First-principles data

compound & space group & functional & result \\
\hline
24R-CSi & - & MACE-MPA-0 (machine-learned potential) & unit-cell volume (hexagonal axes) 506.9 Å³; number of atoms in the cell 48 \\
tetragonal Tm-Mg-Ir compound TmMg4Ir5 & P4/m, No. 83 & r²SCAN & unit-cell volume (Z = 1) 155.5 Å³ \\
Pd3Cu & Pmm2 & GGA-PBEsol & unit-cell volume (4 atoms) 55.63 Å³ \\
3R-NbS2 & R3m, No. 160 & DFT-LDA & unit-cell volume (hexagonal axes) 162.6 Å³; number of atoms in the cell 9 \\
orthorhombic AsIn2P & Pmn2_1, No. 31 & MACE-MPA-0+D3(BJ) (machine-learned potential) & unit-cell volume 436.2 Å³; number of atoms in the cell 16 \\
hexagonal SnZnSe2 (tin zinc selenide) & P6_3mc, No. 186 & rVV10 & unit-cell volume (Z = 2) 230.3 Å³ \\
trigonal SrCdBiH (strontium cadmium bismuth hydride) & P3m1, No. 156 & r²SCAN & unit-cell volume (4 atoms) 101.0 Å³; volume per atom 25.24 Å³ \\
K2ThCl6 & Pbcn & r2SCAN+rVV10 & unit-cell volume (36 atoms) 992.2 Å³ \\
monoclinic KNaTiO3 (potassium sodium titanium oxide) & C2/c, No. 15 & PET-OMAD-S (machine-learned potential) & unit-cell volume 341.4 Å³; number of atoms in the cell 24; volume per atom 14.22 Å³ \\
Zn2P2S6 & C2/m & MS2 & unit-cell volume 421.8 Å³; number of formula units Z 2; volume per atom 21.09 Å³ \\
orthorhombic Ir-Rh compound Ir2Rh & Immm, No. 71 & BEEF-vdW & unit-cell volume (6 atoms) 86.93 Å³; volume per atom 14.49 Å³ \\
orthorhombic Sr2ZrSnO6 (strontium zirconium tin oxide) & Amm2, No. 38 & GGA-PBEsol & unit-cell volume 275.8 Å³; number of atoms in the cell 20 \\
rhombohedral Pb3Bi2Sn3S9 (lead bismuth tin sulfide) & R3m, No. 160 & r2SCAN+rVV10 & unit-cell volume (hexagonal axes) 1299 Å³; number of formula units Z 3; volume per atom 25.47 Å³ \\
SrCaNBr & P2/m & GGA-PBEsol & unit-cell volume 176.4 Å³; number of atoms in the cell 8 \\
tetragonal Cs4CuO2RbTe & P4/mmm, No. 123 & HISS & unit-cell volume 327.5 Å³; number of formula units Z 1 \\
tetragonal V-Co-Ga compound VCo4Ga3 & I4/mmm, No. 139 & GGA-PBEsol & unit-cell volume 183.7 Å³; number of formula units Z 2 \\